Computed values

Calculations on the (20-1) face of Rh7Bi4S4 (space group C2/m) (terminated by half a plane of Rh, with Bi beneath) with r²SCAN yield an E_vac − E_F of 4.40 eV.
With r²SCAN, we obtain for Na2PdS2 (space group Cmc2_1) a bandgap pressure coefficient α_P of 10.9 meV/GPa, a calculated ∂E_g/∂(ln V) of -0.45 eV, a calculated a_V (lowest direct gap) of -0.70 eV and a hydrostatic bulk modulus of 41.5 GPa.
With r²SCAN, we obtain for MgWPt6 (space group Fm-3m) a real permittivity ε′ at 633 nm of 0.92 and an ε_2 at 633 nm of 38.
Calculations on UFe8Al4 (space group I4/mmm) with r²SCAN yield a N(E_F) with SOC of 0.65 per eV per atom.
With r²SCAN+U, we obtain for LiMg2MnO4 (space group I-4m2) a V/N of 9.0 Å^3/atom.
Calculations on NaSrHO (space group Amm2) with r²SCAN yield an energy gain upon hole self-trapping of 0.67 eV and an energy of the self-trapped hole level above the valence band maximum of 1.73 eV.
With HSE06, we obtain for Na2CaIrCl8 (space group P2/m) a calculated energy gap of 1.30 eV.
With r²SCAN, we obtain for YPt2GaGe (space group P4/nmm) an imaginary part of the dielectric constant due to interband transitions at 3 eV of 8.8 and an imaginary part of the dielectric constant due to interband transitions at 5 eV of 7.8.
Calculations on Mg3CdO4 (space group Cmmm) with r²SCAN yield an isochoric specific heat capacity (298 K) of 0.635 kJ/(kg K).
With r²SCAN, we obtain for RuCu2Al2 (space group I4/mmm) a calculated energy gap of 0.00 eV.
Calculations on C12H18Br2N2O2 (space group P-1) with r²SCAN+rVV10 yield a closest H–O contact distance of 0.97 angstrom, a closest C–H contact distance of 1.08 angstrom, a closest C–N contact distance of 1.34 angstrom, a shortest C–C bond length of 1.38 angstrom and a closest H–Br contact distance of 2.28 angstrom.
Calculations on CsAlS2 (space group C2/c) with PBEsol yield an electron effective mass of 0.32 mₑ.
With r²SCAN+rVV10, we obtain for C17H15NO3 (space group P-1) an energy above the hull (EAH) of 195 meV per atom, a cohesive energy E_c of 5.15 eV/atom and a theoretical density of 1.41 g/cc.
Calculations on 2H-BaNiO3 (space group P6_3/mmc) with PBEsol+DMFT yield a largest persistent d-electron local moment in the paramagnet of 0.030 Bohr magnetons and an instantaneous d-shell moment (maximum over sites) of 1.181 Bohr magnetons.
Calculations on Hg3SbI3 (space group Pm) with WC (remark: doubtful: it includes the strain energy of another functional's geometry) yield a ΔH_f of -0.31 eV/atom.
Calculations on Ag2Mg(SeO3)2 (space group C2/m) with r²SCAN yield an E(VB) − E(VB−1) of 0.39 eV.